r²SCAN predicts that Tb2Mn3Si5 (P4/mnc) has an energy above hull of 2 meV/atom, a states at Fermi level of 0.39 per eV per atom, an unenhanced Sommerfeld coefficient of 9.1 mJ/(mol K²), a density of 6.64 g/cm³ and a net moment without 4f moments of 1.77 μB per formula unit.

r²SCAN gives CrCo4Ga3 (P4/mmm) an energy above hull of 37 meV/atom, a cohesive energy of 3.97 eV/atom, a states at Fermi level of 0.43 per eV per atom, an unenhanced Sommerfeld coefficient of 8.16 mJ/(mol K²) and a density of 8.89 g/cm³.

r²SCAN gives Sc3MgO (Cmmm) an energy above hull of 17 meV/atom, a cohesive energy of 4.63 eV/atom, a states at Fermi level of 0.57 per eV per atom, an unenhanced Sommerfeld coefficient of 6.65 mJ/(mol K²) and a density of 3.19 g/cm³.

r²SCAN predicts that TmCoSn (Pnma) has an energy above hull of 14 meV/atom, a states at Fermi level of 0.54 per eV per atom, an unenhanced Sommerfeld coefficient of 3.84 mJ/(mol K²), a density of 9.51 g/cm³, a net moment without 4f moments of 0.00 μB per formula unit and a formation energy with spin-orbit coupling of -0.496 eV/atom.

r²SCAN gives Y6Sn2ON (Fm-3m) an energy above hull of 113 meV/atom, a cohesive energy of 5.28 eV/atom, a states at Fermi level of 0.65 per eV per atom, an unenhanced Sommerfeld coefficient of 15.3 mJ/(mol K²), a density of 6.11 g/cm³ and a formation energy with spin-orbit coupling of -1.396 eV/atom.

r²SCAN gives Ba3Au4In2Ga2 (P-3m1) an energy above hull of 103 meV/atom, a cohesive energy of 3.36 eV/atom, a states at Fermi level of 0.52 per eV per atom, an unenhanced Sommerfeld coefficient of 13.6 mJ/(mol K²), a density of 8.25 g/cm³ and a formation energy with spin-orbit coupling of -0.611 eV/atom.

r²SCAN gives CaCu8Zn3 (P3m1) an energy above hull of 107 meV/atom, a cohesive energy of 3.16 eV/atom, a states at Fermi level of 0.32 per eV per atom, an unenhanced Sommerfeld coefficient of 9.0 mJ/(mol K²) and a density of 7.49 g/cm³.

r2SCAN+rVV10 gives Ac2C2I (C2/c) an energy above hull of 0.0 meV/atom, a cohesive energy of 5.71 eV/atom, a states at Fermi level of 0.34 per eV per atom, an unenhanced Sommerfeld coefficient of 4.00 mJ/(mol K²), a density of 7.72 g/cm³ and a formation energy with spin-orbit coupling of -0.784 eV/atom.

r²SCAN predicts that TiRh3 (Pm-3m) has an energy above hull of 0.0 meV/atom, a cohesive energy of 5.92 eV/atom, a states at Fermi level of 0.83 per eV per atom, an unenhanced Sommerfeld coefficient of 7.76 mJ/(mol K²) and a density of 10.62 g/cm³. In experiments on it, the Sommerfeld coefficient is 11.4 mJ/(mol K²) (low-temperature specific heat) and the density is 10.51 g/cm³.

r²SCAN gives Pt9ZnGa2 (P4/mmm) an energy above hull of 18 meV/atom, a cohesive energy of 5.28 eV/atom, a states at Fermi level of 0.74 per eV per atom, an unenhanced Sommerfeld coefficient of 21.1 mJ/(mol K²), a density of 18.24 g/cm³ and a formation energy with spin-orbit coupling of -0.393 eV/atom.

r²SCAN gives Y12Cu5Al (Immm) an energy above hull of 13 meV/atom, a cohesive energy of 4.21 eV/atom, a states at Fermi level of 0.78 per eV per atom, an unenhanced Sommerfeld coefficient of 32.9 mJ/(mol K²) and a density of 5.07 g/cm³.

r²SCAN predicts that Sc5CuAl4 (P4/mmm) has an energy above hull of 24 meV/atom, a cohesive energy of 4.27 eV/atom, a states at Fermi level of 0.53 per eV per atom, an unenhanced Sommerfeld coefficient of 12.4 mJ/(mol K²) and a density of 3.48 g/cm³.